DFT results

LaPd4In6 (P-6m2, hexagonal) was studied in r2SCAN, where its Bader partial charge averaged over La sites equals 1.56 e, its Bader partial charge averaged over Pd sites equals -0.87 e and its Bader partial charge averaged over In sites equals 0.32 e.
Within r²SCAN+rVV10, C6H10Ba2O12S2 (P21/m, monoclinic) is found to have a Bader partial charge averaged over Ba sites of 1.71 e, a Bader partial charge averaged over H sites of 0.51 e, a Bader partial charge averaged over C sites of 0.15 e, a Bader partial charge averaged over O sites of -1.34 e and a Bader partial charge averaged over S sites of 3.34 e.
Cs3CoCl5 (I4/mcm, tetragonal) was studied in r²SCAN+U+rVV10, where its Bader partial charge averaged over Cs sites equals 0.87 e, its Bader partial charge averaged over Co sites equals 1.20 e and its Bader partial charge averaged over Cl sites equals -0.76 e.
Within r2SCAN, Ni2Cu2Zn7 (Imm2, orthorhombic) is found to have a Bader partial charge averaged over Ni sites of -0.40 e, a Bader partial charge averaged over Cu sites of -0.19 e and a Bader partial charge averaged over Zn sites of 0.17 e.
CuC4N10H10Br2 (P-1) was studied in r²SCAN+rVV10, where its Bader partial charge averaged over Cu sites equals 1.01 e, its Bader partial charge averaged over C sites equals 0.93 e, its Bader partial charge averaged over N sites equals -0.60 e, its Bader partial charge averaged over H sites equals 0.24 e and its Bader partial charge averaged over Br sites equals -0.58 e.
cobalt monogermanide (P63/mmc, hexagonal) was studied in r2SCAN, where its Bader partial charge averaged over Co sites equals -0.16 e and its Bader partial charge averaged over Ge sites equals 0.16 e.
Within r²SCAN+U, MgCoCr4O8 (I-4m2, tetragonal) is found to have a Bader partial charge averaged over Mg sites of 1.75 e, a Bader partial charge averaged over Co sites of 1.37 e, a Bader partial charge averaged over Cr sites of 1.85 e and a Bader partial charge averaged over O sites of -1.32 e.
Within r2SCAN, Sr2Ca2IrO6 (C2, monoclinic) is found to have a Bader partial charge averaged over Sr sites of 1.58 e, a Bader partial charge averaged over Ca sites of 1.54 e, a Bader partial charge averaged over Ir sites of 1.59 e and a Bader partial charge averaged over O sites of -1.31 e.
Within r2SCAN, Mg3Pt2In (Fd-3m, cubic) is found to have a Bader partial charge averaged over Mg sites of 1.55 e, a Bader partial charge averaged over Pt sites of -2.52 e and a Bader partial charge averaged over In sites of 0.40 e.
Cs8ZrMo6O24 (C2/m, monoclinic) was studied in r2SCAN, where its Bader partial charge averaged over Cs sites equals 0.90 e, its Bader partial charge averaged over Zr sites equals 2.76 e, its Bader partial charge averaged over Mo sites equals 2.68 e and its Bader partial charge averaged over O sites equals -1.08 e.
Cd2TeS (R3m) was studied in r²SCAN+rVV10, where its Bader partial charge averaged over Cd sites equals 0.77 e, its Bader partial charge averaged over Te sites equals -0.61 e and its Bader partial charge averaged over S sites equals -0.93 e.
Within r2SCAN, LaV2Al20 (Fd-3m) is found to have a Bader partial charge averaged over La sites of 1.07 e, a Bader partial charge averaged over V sites of -0.30 e and a Bader partial charge averaged over Al sites of -0.02 e.
Hf2AgIn (P4/mmm, tetragonal) was studied in r2SCAN, where its Bader partial charge averaged over Hf sites equals 0.97 e, its Bader partial charge averaged over Ag sites equals -1.11 e and its Bader partial charge averaged over In sites equals -0.83 e.
Within r²SCAN+rVV10, Sb(SeO3)F (P21/m, monoclinic) is found to have a Bader partial charge averaged over Sb sites of 2.16 e, a Bader partial charge averaged over Se sites of 2.11 e, a Bader partial charge averaged over O sites of -1.17 e and a Bader partial charge averaged over F sites of -0.77 e.
Within r2SCAN, Y2CoRu3 (R-3m, rhombohedral) is found to have a Bader partial charge averaged over Y sites of 1.58 e, a Bader partial charge averaged over Co sites of -0.37 e and a Bader partial charge averaged over Ru sites of -0.93 e.
Within r²SCAN+rVV10, VSeS (R-3m, rhombohedral) is found to have a Bader partial charge averaged over V sites of 1.49 e, a Bader partial charge averaged over Se sites of -0.66 e and a Bader partial charge averaged over S sites of -0.83 e.
Y3CSe2 (Immm, orthorhombic) was studied in r2SCAN, where its Bader partial charge averaged over Y sites equals 1.78 e, its Bader partial charge averaged over C sites equals -2.35 e and its Bader partial charge averaged over Se sites equals -1.50 e.
Within r²SCAN+rVV10, Rb3Sc2HfTe6 (C2/m) is found to have a Bader partial charge averaged over Rb sites of 0.76 e, a Bader partial charge averaged over Sc sites of 1.67 e, a Bader partial charge averaged over Hf sites of 1.83 e and a Bader partial charge averaged over Te sites of -1.24 e.
Within r²SCAN+rVV10, Rb3PaU3Te8 (R-3m) is found to have a Bader partial charge averaged over Rb sites of 0.79 e, a Bader partial charge averaged over Pa sites of 1.91 e, a Bader partial charge averaged over U sites of 1.72 e and a Bader partial charge averaged over Te sites of -1.18 e.
Au2Be (I4/mmm, tetragonal) was studied in r2SCAN, where its Bader partial charge averaged over Au sites equals -0.79 e and its Bader partial charge averaged over Be sites equals 1.59 e.
Within r2SCAN, niobium(II) sulfide (P-6m2, hexagonal) is found to have a Bader partial charge averaged over Nb sites of 1.25 e and a Bader partial charge averaged over S sites of -1.25 e.
Bi2Cu2ScO4Te2 (I4/mmm) was studied in r²SCAN+rVV10, where its Bader partial charge averaged over Bi sites equals 1.76 e, its Bader partial charge averaged over Cu sites equals 0.21 e, its Bader partial charge averaged over Sc sites equals 2.17 e, its Bader partial charge averaged over O sites equals -1.29 e and its Bader partial charge averaged over Te sites equals -0.47 e.
Within r2SCAN, BaCaMgF6 (P-31c) is found to have a Bader partial charge averaged over Ba sites of 1.76 e, a Bader partial charge averaged over Ca sites of 1.67 e, a Bader partial charge averaged over Mg sites of 1.79 e and a Bader partial charge averaged over F sites of -0.87 e.
LaCe3Pr2N6 (C2/m, monoclinic) was studied in r2SCAN, where its Bader partial charge averaged over La sites equals 1.69 e, its Bader partial charge averaged over Ce sites equals 1.85 e, its Bader partial charge averaged over Pr sites equals 1.73 e and its Bader partial charge averaged over N sites equals -1.78 e.